Simulation summary

formula, symmetry, case, method, result
triclinic ZnTaO3, "P-1, No. 2", -, HSE, calculated least direct gap 2.95 eV; calculated band gap with spin-orbit coupling 2.67 eV; calculated least direct gap with spin-orbit coupling 2.95 eV
rhombohedral TiNbMo4Ru2(10-10) surface, "R-3m, No. 166", 6.4 Å thick film, HSE12s, calculated band gap 0.0 eV
rhombohedral SrLi6F8, "R-3, No. 148", -, GGA-PBEsol, static permittivity 7
monoclinic ZnAs2O4 (zinc metaarsenite), "P2_1/c, No. 14", "substitutional nitrogen impurity at the oxygen site (N_O), 4e site (0.39, 0.63, 0.08)", r2SCAN+rVV10 with HSE06 band edges, unpaired electrons (charge +1) 0.00; unpaired electrons (charge 0) 1; unpaired electrons (charge -1) 0.00
tetragonal Rh3Sb, "I4/mmm, No. 139", -, PET-OMat-S (machine-learned potential), bulk modulus 196 GPa
monoclinic Ru16SiGe, "C2/m, No. 12", -, r²SCAN, mean distance from Ge to its 12 nearest neighbours 2.737 Å; mean distance from Si to its 12 nearest neighbours 2.714 Å
hexagonal Cs3Rh2H9, "P6_3/mmc, No. 194", -, r2SCAN shifted to the HSE06 gap, onset of direct absorption at 1 per μm 3.69 eV; calculated onset above band gap 0.08 eV; direct absorption at 589 nm 0.00 per μm; efficiency of an ideal solar cell 0.5 μm thick by direct absorption 0.6 %
CaZnGa3, I-4m2, -, GGA-PBEsol, energy of formation -0.4 eV per atom